* WTa5C6 [C222]: DFT-PBEsol unit cell volume 325.1 Å³, number of atoms in the cell 24, volume per atom 13.55 Å³
* EuAu2GaAl [P4/nmm]: DFT-r2SCAN unit cell volume (Z = 2) 206.1 Å³, volume per atom 20.61 Å³
* tetragonal GaAlCa2N2 [P4mm, No. 99]: DFT-r2SCAN unit cell volume 95.50 Å³, number of atoms in the cell 6
* tetragonal Tl6SI4 [P4/mnc, No. 128]: LAK unit cell volume 923.1 Å³, number of atoms in the cell 22
* tetragonal Au5Cu3 [I4/mmm, No. 139]: DFT-r2SCAN unit cell volume 250.4 Å³, number of formula units Z 2
* tetragonal FePtF4 [I4/mcm, No. 140]: PBE+U unit cell volume (24 atoms) 301.7 Å³, volume per atom 12.57 Å³
* tetragonal MnNaRb2F6 [I4/mmm, No. 139]: DFT-PBEsol unit cell volume 301.4 Å³, number of atoms in the cell 20, volume per atom 15.07 Å³
* tetragonal Ru3WV2 [P4/mmm, No. 123]: DFT-r2SCAN unit cell volume 82.98 Å³, number of formula units Z 1
* V2FePt9 [P4/mmm]: PET-OMat-S (machine-learned potential) unit cell volume 179.5 Å³, number of atoms in the cell 12
* monoclinic BiSc3S6 [P2_1/m, No. 11]: PET-OMat-S (machine-learned potential) unit cell volume 423.1 Å³, number of atoms in the cell 20
* cubic InCu4Ag [F-43m, No. 216]: BEEF-vdW unit cell volume 364.1 Å³, number of atoms in the cell 24, volume per atom 15.17 Å³
* CrPt7 [I4/mmm]: DFT-PBEsol unit cell volume 234.8 Å³, number of atoms in the cell 16, volume per atom 14.67 Å³
* GeSi2N4 [Pm]: DFT-PBE unit cell volume 158.2 Å³, number of atoms in the cell 14
* orthorhombic CoFeMn2 [Pmm2, No. 25]: DFT-PBE (remark: doubtful) unit cell volume 41.61 Å³, number of formula units Z 1
* triclinic Al3GaSc2N6 [P-1, No. 2]: PET-OMAD-S (machine-learned potential) unit cell volume 229.2 Å³, number of atoms in the cell 24
* BaCaSn2O6 [P4/mmm]: MACE-MPA-0 (machine-learned potential) unit cell volume 140.4 Å³, number of formula units Z 1
* monoclinic NiNaO2 [P2_1/c, No. 14]: PET-OMat-S (machine-learned potential) unit cell volume (8 atoms) 81.68 Å³
* LaFeO3 [P3m1]: PET-OMat-S (machine-learned potential) unit cell volume 70.77 Å³, number of formula units Z 1, volume per atom 14.15 Å³
* hexagonal BiIn2Pd6Sb [P-6m2, No. 187]: DFT-PBEsol unit cell volume 189.4 Å³, number of atoms in the cell 10
* fcc Ag: DFT-PBEsol unit cell volume (4 atoms) 66.52 Å³
* monoclinic MnBa2O3 [C2/c, No. 15]: DFT-r2SCAN unit cell volume (Z = 8) 836.6 Å³
* monoclinic Zn3S2Se [P2/m, No. 10]: PET-OMat-S (machine-learned potential) unit cell volume 223.2 Å³, number of formula units Z 2
* hexagonal Zn2Sc [P-62m, No. 189]: DFT-PBEsol unit cell volume 149.3 Å³, number of formula units Z 3
* monoclinic GeSi7 [Pm, No. 6]: DFT-r2SCAN unit cell volume 163.2 Å³, number of formula units Z 1
* monoclinic BiPTe2I2 [Pm, No. 6]: PBEsol+D3 unit cell volume (6 atoms) 195.2 Å³
* monoclinic NbMo2VSe8 [P2/m, No. 10]: DFT-PBEsol unit cell volume (12 atoms) 228.9 Å³
* cubic PbAu2 [Fm-3m, No. 225]: DFT-r2SCAN unit cell volume (Z = 4) 297.2 Å³, volume per atom 24.76 Å³
* D1a Ni4W: DFT-PBEsol unit cell volume 112.7 Å³, number of atoms in the cell 10
* Zr2Nb5C2 [P4/nmm]: DFT-r2SCAN unit cell volume 288.7 Å³, number of formula units Z 2
* rhombohedral Sr4N2ClI [R-3m, No. 166]: DFT-r2SCAN unit cell volume (hexagonal axes, 24 atoms) 602.2 Å³
* orthorhombic PbRh2As [Pmc2_1, No. 26]: MACE-MPA-0 (machine-learned potential) unit cell volume (8 atoms) 150.8 Å³, volume per atom 18.85 Å³
* monoclinic AlGa3In2N6 [Cm, No. 8]: DFT-PBE unit cell volume (24 atoms) 308.9 Å³